DFT results

[HSE06 hybrid DFT] non-crystalline Hf–Si–O (16.7 at.% Hf, 16.7 at.% Si and 66.7 at.% O), point defect Ge_Hf (remark: this method missed its lab check; a learned potential made the glass): standard deviation over sites of the vertical level above valence band (charge -1 to 0) = 0.42 eV, standard deviation over sites of the vertical level above valence band (charge -1 to -2) = 0.39 eV, standard deviation over sites of the vertical level above valence band (charge -2 to -1) = 0.68 eV
[r²SCAN+rVV10] Fm-3m TaC(100) on P212121 BeO2H2(001): shortest distance across = 2.28 Å, interface dipole = 0.97 eV
[HSE06 + spin-orbit coupling] 1T-platinum(IV) sulfide (P-3m1, No. 164): undoped conductivity over relaxation time (a, 600 K) = 5.5e-05 ×10¹⁸ per Ω m s, undoped conductivity over relaxation time (a, 900 K) = 0.0077 ×10¹⁸ per Ω m s, undoped conductivity over relaxation time (c, 600 K) = 6.1e-05 ×10¹⁸ per Ω m s, undoped conductivity over relaxation time (c, 900 K) = 0.0079 ×10¹⁸ per Ω m s
[r2SCAN meta-GGA] RbBiSb (C2/m) (remark: with spin-orbit coupling): energy above competing phases = 66 meV/atom
[r2SCAN meta-GGA] ScRh2Sb (P4/mmm, No. 123): electrons per atom (filled shells, Sc 3d) = 1.8, band centre from the Fermi level (filled shells, Sc 3d) = -3.16 eV, electrons per atom (filled shells, Rh 4d) = 8.4, band centre from the Fermi level (filled shells, Rh 4d) = -2.93 eV, electrons per atom (filled shells, Sb 5s) = 1.5, band centre from the Fermi level (filled shells, Sb 5s) = -10.74 eV
[r2SCAN meta-GGA] WOs3 (P63/mmc, No. 194): colour CIELAB (L*) = 76, colour CIELAB (a*) = 0.00, colour CIELAB (b*) = -3, colour CIELAB (C*) = 3
[HSE06 hybrid DFT] Fe5NiGa2 (I4/mmm, No. 139), (100) biaxial strain, ε = -3%: volume = 12.2 Å³ per atom
[HSE06 hybrid DFT] Fe2SiO4 (I-42d): magnetic moment = 0.00 μB per atom
[r2SCAN meta-GGA] Ca5Si4 (C2/m, No. 12), (0 1 0) surface plane, Ca5Si4-terminated, with Ca5Si4 beneath: tensile surface stress averaged over directions = 0.5 N/m
[r2SCAN meta-GGA] NaPtF6 (R-3, No. 148): site moments (Pt) = 0.39 μB, site moments (F) = 0.07 μB
[r2SCAN meta-GGA] Mg2ZnSb2 (Ibam, No. 72), for T = 300 K (remark: metallic, and in good metals electrons carry most of the heat; the lattice part leaves out scattering by electrons, so may be too high): lattice thermal conductivity (a) = 1.5 W/(m K), lattice thermal conductivity (b) = 1.0 W/(m K), lattice thermal conductivity (c) = 1.4 W/(m K)
[HSE06 hybrid DFT] TiRuO3 (R3c, No. 161): calculated band gap = 1.40 eV
[N12] rhombohedral phosphorus: density of states within about 0.2 eV of the Fermi level = 0.152 states/eV per atom, mean Fermi velocity = 6.428 10⁵ m/s
[r2SCAN meta-GGA] monocalcium aluminate (CaAl2O4) (P21/m, No. 11): energy above hull = 0.0 meV/atom, cohesive energy = 6.27 eV/atom, density = 3.63 g/cm³; vs experiment: CaAl2O4 (orthorhombic): density 2.98 g/cm³ (single crystal)
[r2SCAN meta-GGA] Hf3ZrRh4 (R-3m): mean Bader charge (Hf) = 1.62 e, mean Bader charge (Zr) = 1.51 e, mean Bader charge (Rh) = -1.59 e
[HSE06 hybrid DFT] monoclinic hafnia (P21/c, No. 14), Ba_Hf–W_Hf (remark: the host may rearrange around Ba_Hf–W_Hf(+2); the host may rearrange around Ba_Hf–W_Hf(+3)): transition level above valence band (+3/+2) = 0.33 eV, transition level below conduction band (+3/+2) = 5.36 eV